orthorhombic Ca<sub>3</sub>AsN; DFT (r2SCAN); electron mass (along b) 0.31 m_e; electron mass (along a) 0.56 m_e; electron mass (along c) 0.59 m_e
monoclinic C<sub>5</sub>H<sub>12</sub>AlN [P2<sub>1</sub>/c]; r²SCAN+rVV10; electron mass (along b) 1.3 m_e; electron mass (at 24° from the normal to the bc plane) 2.0 m_e; electron mass (at 9° from [10−1]) 6.8 m_e
tetragonal KSn [I4<sub>1</sub>/acd]; DFT (r2SCAN); electron mass (in the ab plane) 0.44 m_e; electron mass (along c) 0.83 m_e
wurtzite GaSb [P63mc]; r²SCAN+rVV10; electron mass (in the ab plane) 0.086 m_e; electron mass (along c) 0.97 m_e; vs measured: GaSb (F-43m): electron mass = 0.042 m_e (averaged), electron mass = 0.044 m_e
C15H22O2 [P21]; r²SCAN+rVV10; electron mass (along b) 2.7 m_e
monoclinic C<sub>8</sub>H<sub>6</sub>Br<sub>2</sub>Cu<sub>2</sub>N<sub>4</sub> [P2<sub>1</sub>/c]; r²SCAN+rVV10; electron mass (at 17° from c) 2.6 m_e; electron mass (at 17° from the normal to the bc plane) 5.9 m_e; electron mass (along b) 9.0 m_e
monoclinic BaCuRuF<sub>7</sub> [Cc]; DFT (r2SCAN); electron mass (at 3° from c) 16 m_e; electron mass (at 3° from the normal to the bc plane) 22 m_e
orthorhombic FrNa<sub>2</sub>P [Pmmn]; r²SCAN+rVV10; electron mass (along c) 0.12 m_e; electron mass (along a) 0.14 m_e; electron mass (along b) 0.16 m_e
orthorhombic SrCeAg<sub>2</sub>F<sub>8</sub> [Pmmm]; DFT (r2SCAN); electron mass (along a) 7.0 m_e
rhombohedral Na<sub>2</sub>TlHoBr<sub>6</sub> [R3]; r²SCAN+rVV10; electron mass (in the ab plane) 2.3 m_e; electron mass (along c) 2.8 m_e
monoclinic Zr<sub>3</sub>Sn<sub>2</sub>Se<sub>8</sub> [C2/m]; r²SCAN+rVV10; electron mass (at 14° from a) 0.28 m_e; electron mass (along b) 0.37 m_e; electron mass (at 14° from the normal to the ab plane) 3.8 m_e
monoclinic NaLiGe<sub>2</sub>Br<sub>6</sub> [C2/c]; r²SCAN+rVV10; electron mass (along b) 0.51 m_e; electron mass (along [10−1]) 1.4 m_e; electron mass (at 25° from the normal to the ab plane) 4.2 m_e
orthorhombic Cs<sub>2</sub>CoSiO<sub>4</sub> [Cmc2<sub>1</sub>]; r²SCAN+U; electron mass (along b) 2.7 m_e; electron mass (along c) 3.6 m_e; electron mass (along a) 5.8 m_e
orthorhombic RbTl<sub>3</sub>I<sub>4</sub> [Cmmm]; r²SCAN+rVV10; electron mass (along a) 0.26 m_e; electron mass (along c) 0.28 m_e; electron mass (along b) 0.84 m_e
triclinic SrLa<sub>2</sub>P<sub>2</sub>N<sub>6</sub> [P-1]; DFT (r2SCAN); electron mass (at 18° from [111]) 0.39 m_e; electron mass (at 14° from [11−1]) 0.75 m_e; electron mass (at 21° from b) 1.3 m_e
NdDyH2I4 [P-6m2]; r²SCAN+rVV10; electron mass (in the ab plane) 1.4 m_e; electron mass (along c) 0.69 m_e